Computed values

## AlSb(100) [F-43m]/CuPN2(101) [I-42d]
r2SCAN+rVV10 with HSE06 band edges results
VBO (film relative to the substrate): 0.51 eV
CBO (film relative to the substrate): -1.22 eV

## NaF(100) [Fm-3m]/Ca3SiO(001) [Pnma]
r2SCAN+rVV10 with HSE06 band edges results
VBO (film relative to the substrate): -7.77 eV
CBO (film relative to the substrate): 0.509 eV

## CuAlTe2(110) [I-42d]/CsAuCl3(112) [I4/mmm]
r2SCAN+rVV10 with HSE06 band edges results
VBO (film relative to the substrate): 0.35 eV
CBO (film relative to the substrate): 1.62 eV

## I41/a SrMoO4(001) on I4/mmm SrO2(001)
r2SCAN+rVV10 with HSE06 band edges results
VBO (film relative to the substrate): -1.85 eV
CBO (film relative to the substrate): -1.38 eV

## R3m InGaZnO4(11-20) on R-3 ZnPdF6(01-12)
r2SCAN+rVV10 with HSE06 band edges results
VBO (film relative to the substrate): 2.49 eV
CBO (film relative to the substrate): 1.57 eV

## I41/a ZrGeO4(001) on I41/a HfGeO4(001)
r2SCAN+rVV10 with HSE06 band edges results
VBO (film relative to the substrate): -0.0502 eV
CBO (film relative to the substrate): -0.471 eV

## Cmc21 Sr2Nb2O7(010) on P4mm BaTiO3(110)
r2SCAN+rVV10 with HSE06 band edges results
VBO (film relative to the substrate): -0.967 eV
CBO (film relative to the substrate): -0.199 eV

## CaF2(110) [Fm-3m]/TbNiSb(110) [F-43m]
r2SCAN+rVV10 with HSE06 band edges results
remark: 4f levels left out
VBO (film relative to the substrate): -7.14 eV
CBO (film relative to the substrate): 1.90 eV